Calculated properties

compound & space group & functional & result \\
\hline
Ga1 Nb6 Sn1 & Amm2 & r²SCAN & energy above hull (E$_{hull}$) 43 meV/atom; crystal binding energy relative to isolated atoms 5.80 eV per atom; total DOS at the Fermi energy 0.56 per eV per atom; bare linear specific-heat coefficient γ$_b$ 10.48 mJ/(mol K²); density 8.60 g cm⁻³; energy of formation including the spin-orbit interaction -0.212 eV per atom \\
Ag1 Ga4 & Imma & r²SCAN & energy above hull (E$_{hull}$) 98 meV/atom; crystal binding energy relative to isolated atoms 2.75 eV per atom; total DOS at the Fermi energy 0.35 per eV per atom; bare linear specific-heat coefficient γ$_b$ 4.15 mJ/(mol K²); density 7.27 g cm⁻³ \\
Mo17O47 & P1 & r²SCAN+U & energy above hull (E$_{hull}$) 8 meV/atom; total DOS at the Fermi energy 0.06 per eV per atom; bare linear specific-heat coefficient γ$_b$ 9.6 mJ/(mol K²); density 4.53 g cm⁻³ \\
As2 La6 P1 Sb3 & C2/m & r²SCAN+rVV10 & energy above hull (E$_{hull}$) 22 meV/atom; crystal binding energy relative to isolated atoms 5.27 eV per atom; total DOS at the Fermi energy 0.07 per eV per atom; bare linear specific-heat coefficient γ$_b$ 1.9 mJ/(mol K²); density 6.02 g cm⁻³; energy of formation including the spin-orbit interaction -1.657 eV per atom \\
Ag7 Ga2 Mg3 & I4/mmm & r²SCAN & energy above hull (E$_{hull}$) 8 meV/atom; crystal binding energy relative to isolated atoms 2.69 eV per atom; total DOS at the Fermi energy 0.25 per eV per atom; bare linear specific-heat coefficient γ$_b$ 7.0 mJ/(mol K²); density 7.79 g cm⁻³ \\
Sc3 Y4 & R$\bar{3}$ & r²SCAN & energy above hull (E$_{hull}$) 111 meV/atom; crystal binding energy relative to isolated atoms 3.97 eV per atom; total DOS at the Fermi energy 1.26 per eV per atom; bare linear specific-heat coefficient γ$_b$ 20.79 mJ/(mol K²); density 3.93 g cm⁻³ \\
Li1 Mn1 O6 Pb2 & R3 & r²SCAN & energy above hull (E$_{hull}$) 64 meV/atom; crystal binding energy relative to isolated atoms 4.24 eV per atom; total DOS at the Fermi energy 0.10 per eV per atom; bare linear specific-heat coefficient γ$_b$ 2.4 mJ/(mol K²); density 7.99 g cm⁻³; energy of formation including the spin-orbit interaction -1.435 eV per atom \\
In8 Ir1 Yb2 & P4/mmm & r²SCAN & energy above hull (E$_{hull}$) 1 meV/atom; crystal binding energy relative to isolated atoms 3.23 eV per atom; total DOS at the Fermi energy 0.37 per eV per atom; bare linear specific-heat coefficient γ$_b$ 9.7 mJ/(mol K²); density 9.39 g cm⁻³; energy of formation including the spin-orbit interaction -0.472 eV per atom \\
Ba1 Mn1 Se3 & P2$_1$/m & r²SCAN+rVV10 & energy above hull (E$_{hull}$) 81 meV/atom; crystal binding energy relative to isolated atoms 4.06 eV per atom; total DOS at the Fermi energy 0.30 per eV per atom; bare linear specific-heat coefficient γ$_b$ 3.50 mJ/(mol K²); density 5.53 g cm⁻³ \\
Ge1 Hg1 Mg2 & Fm$\bar{3}$m & r²SCAN & energy above hull (E$_{hull}$) 121 meV/atom; crystal binding energy relative to isolated atoms 2.08 eV per atom; total DOS at the Fermi energy 0.23 per eV per atom; bare linear specific-heat coefficient γ$_b$ 2.16 mJ/(mol K²); density 6.69 g cm⁻³; energy of formation including the spin-orbit interaction -0.166 eV per atom \\
Ag5 Ga1 Te6 & C2/m & r²SCAN+rVV10 & energy above hull (E$_{hull}$) 67 meV/atom; crystal binding energy relative to isolated atoms 2.90 eV per atom; total DOS at the Fermi energy 0.41 per eV per atom; bare linear specific-heat coefficient γ$_b$ 11.6 mJ/(mol K²); density 7.77 g cm⁻³; energy of formation including the spin-orbit interaction -0.074 eV per atom \\
Al2 Ga1 Y6 & Immm & r²SCAN & energy above hull (E$_{hull}$) 43 meV/atom; crystal binding energy relative to isolated atoms 4.22 eV per atom; total DOS at the Fermi energy 0.52 per eV per atom; bare linear specific-heat coefficient γ$_b$ 11.16 mJ/(mol K²); density 4.39 g cm⁻³ \\
F8 Li1 Np2 & C2/m & r²SCAN & energy above hull (E$_{hull}$) 54 meV/atom; crystal binding energy relative to isolated atoms 5.47 eV per atom; total DOS at the Fermi energy 0.64 per eV per atom; bare linear specific-heat coefficient γ$_b$ 16.5 mJ/(mol K²); density 6.40 g cm⁻³; energy of formation including the spin-orbit interaction -3.870 eV per atom \\
Ag1 Y2 & Pnma & r²SCAN & energy above hull (E$_{hull}$) 0.0 meV/atom; crystal binding energy relative to isolated atoms 3.92 eV per atom; total DOS at the Fermi energy 0.89 per eV per atom; bare linear specific-heat coefficient γ$_b$ 6.30 mJ/(mol K²); density 5.83 g cm⁻³ \\
C4 Fe1 Lu2 & Ibam & r²SCAN & energy above hull (E$_{hull}$) 5 meV/atom; crystal binding energy relative to isolated atoms 6.60 eV per atom; total DOS at the Fermi energy 0.018 per eV per atom; bare linear specific-heat coefficient γ$_b$ 0.28 mJ/(mol K²); density 8.96 g cm⁻³ \\
Ga3 Zn4 & Immm & r²SCAN & energy above hull (E$_{hull}$) 90 meV/atom; crystal binding energy relative to isolated atoms 1.97 eV per atom; total DOS at the Fermi energy 0.31 per eV per atom; bare linear specific-heat coefficient γ$_b$ 5.11 mJ/(mol K²); density 7.15 g cm⁻³ \\